Simulation summary

DFT-r2SCAN run on SmPdIn [P-62m, no. 189] finished: phonon energy ħω below which 50% of the resistivity ρ(77 K) arises = 10 meV